Calculated properties

r2SCAN+rVV10 gives the (0001) Bi₄InSe₇ surface (No. 164) a surface energy per unit area of 0.15 J m⁻².
SevenNet-0 (machine-learned potential) gives CaPbHf2O6 (Imm2) (remark: without LO-TO splitting) an ω_max(Γ) of 772 cm^-1.
r2SCAN gives Ti₂TaNbC₄ (No. 10) a Re ε_r at 633 nm wavelength of 4.5 and an ε″(633 nm) of 7.8.
r2SCAN gives HfZr₂TiN₄ (No. 10) an unscreened plasma frequency of 7.35 eV, a Fermi-surface rms average of v_F of 8.03 ×10⁵ m/s, a figure of merit ρ_0λ of 7.55 ×10⁻¹⁶ Ω m², a lowest Drude plasma frequency of 7.05 eV, a maximum plasma energy ħω_p of 7.50 eV and a resistivity × MFP along the best axis of 7.30 ×10⁻¹⁶ Ω m².
r2SCAN+U gives KPu₂Cl₇ (No. 65) a hull distance of 58 meV atom⁻¹ and a D_calc of 3.91 g/cm3.
DD-r2SCANH with spin-orbit coupling gives LaBiO2I2 (P4mm) a bandgap difference (lowest direct − fundamental, DD-r2SCANH) of 0.17 eV.
r2SCAN with spin–orbit coupling gives Mn3Ru4Ga (Pmmm) a magnetic anisotropy constant K of 1.63 MJ/m³, a MCA energy of 0.36 meV per magnetic atom, an anisotropy field B_a of 11 T, a magnetic hardness parameter κ of 3.79, a theoretical (BH)_max of 28 kJ/m³ and a total spin magnetisation (μ₀M_spin) of 0.38 T.
r2SCAN gives AgIr₇ (No. 123) (-0.5% biaxial strain in the (110) plane) a min. optical phonon freq. at Γ (imag. as negative) of 51.17 cm^-1.
r2SCAN predicts that Ca₃Ag₂Ga₄ (No. 12) has a R(450 nm) of 60 %, a R(550 nm) of 66 %, a R(633 nm) of 66 % and a R(650 nm) of 66 %.
r2SCAN shifted to the HSE06 gap gives Li3Y2ScS6 (C2/m) a long-wavelength refractive index of 2.35, an electronic dielectric constant of 5.52, a real refractive index (589 nm) of 2.48, a birefringence in the long-wavelength limit of 0.102, an optical birefringence at 589 nm of 0.129 and a V_d of 14.
r2SCAN+rVV10 with HSE06 band edges gives a zinc interstitial (Znᵢ) in HgZn₂Te₃ (No. 9) (remark: further charges may be stable) an ε(+1/0) − E_v of 1.38 eV and an E_c − ε(+1/0) of 0.06 eV.
r2SCAN+rVV10 with HSE06 band edges gives a magnesium-site vacancy (V_Mg) in Mg₃HgSe₄ (No. 215) (in the growth that favours it most) a defect formation energy at the valence band maximum (q = -2) of 4.56 eV.